First-principles data

CdCu2I4 (I-42m) / LDA / average volume per atom: 30 A^3/atom
BiHg$_{4}$S$_{2}$Cl$_{5}$ (P2$_{1}$, #4) / r2SCAN+rVV10 / average volume per atom: 28 A^3/atom
BaAuSn (P6$_{3}$/mmc, #194) / PBEsol / average volume per atom: 31 A^3/atom
MgPdAl (Pbcm, #57) / r²SCAN / average volume per atom: 17 A^3/atom
Ca$_{2}$SnSe$_{4}$ (Cmmm, #65) / r2SCAN+rVV10 / average volume per atom: 28 A^3/atom
LaCu$_{2}$Hg$_{2}$ (Fmmm, #69) / PET-OMat-S (machine-learned potential) / average volume per atom: 22 A^3/atom
TiPt2Al (P4/mmm), -3% biaxial strain in the (001) plane / rev-vdW-DF2 / average volume per atom: 14 A^3/atom
LiScZrCoCu$_{2}$Al$_{3}$ (Pm, #6) / r²SCAN / average volume per atom: 16 A^3/atom
TlH$_{2}$I$_{4}$ (P1, #1) / r2SCAN+rVV10 / average volume per atom: 36 A^3/atom
Ca2LaNbO6 (R3), -2% biaxial strain in the (0001) plane / LDA / average volume per atom: 13 A^3/atom
PbCrTeO$_{6}$ (C2, #5) / r²SCAN / average volume per atom: 14 A^3/atom
Hf3TiBi4 (Pmmn) / r2SCAN+rVV10 / average volume per atom: 26 A^3/atom
Ba$_{2}$SrRuO$_{6}$ (I4/m, #87) / r²SCAN / average volume per atom: 16 A^3/atom
MgPbSnTe$_{3}$ (P3m1, #156), -3% uniaxial strain along [0001] / PBEsol / average volume per atom: 30 A^3/atom
Zr$_{6}$GeBi$_{2}$ (P$\bar{6}$2c, #190) / PBEsol / average volume per atom: 22 A^3/atom
HgC$_{2}$NH$_{8}$Br$_{3}$ (P2$_{1}$/m, #11) / r2SCAN+rVV10 / average volume per atom: 14 A^3/atom
TlCoTc2O8 (C2/m) / r2SCAN+U / average volume per atom: 17 A^3/atom
Hf3Pd2AuAl3 (P-62m) / r²SCAN / average volume per atom: 18 A^3/atom
Zr$_{2}$Bi (I4/mmm, #139) / rMS-RPBEl / average volume per atom: 24 A^3/atom
Pb$_{6}$CdSTe$_{6}$ (R3m, #160), -0.75% biaxial strain in the (0001) plane / GFN1-xTB (tight binding) / average volume per atom: 29 A^3/atom
HgGa$_{4}$As$_{4}$Se (R3m, #160) / HSE06+D3 / average volume per atom: 23 A^3/atom
Cs$_{4}$FeRuO$_{6}$ (Amm2, #38) / r2SCAN+U / average volume per atom: 23 A^3/atom
Ti4SnBi (C2/m) / r²SCAN / average volume per atom: 19 A^3/atom
TiNi6Si (Fm-3m) / r²SCAN / average volume per atom: 11 A^3/atom
Pb$_{2}$Se$_{3}$ (R$\bar{3}$m, #166) / vdW-DF3-opt1 / average volume per atom: 27 A^3/atom
HfCoNi (Imma, #74) / r²SCAN / average volume per atom: 14 A^3/atom
CdInSnS$_{4}$ (Imma, #74) / r²SCAN / average volume per atom: 24 A^3/atom
Nb$_{4}$Rh (I4/m, #87) / r²SCAN / average volume per atom: 17 A^3/atom
TaRh$_{4}$Al$_{5}$ (P4/mmm, #123) / SevenNet-0 (machine-learned potential) / average volume per atom: 14 A^3/atom
Ca2PdSi3 (P6/mmm) / r²SCAN / average volume per atom: 21 A^3/atom
AlCl4 (C2/m) / r2SCAN+rVV10 / average volume per atom: 27 A^3/atom
V6C2N (P-3m1) / r²SCAN / average volume per atom: 11 A^3/atom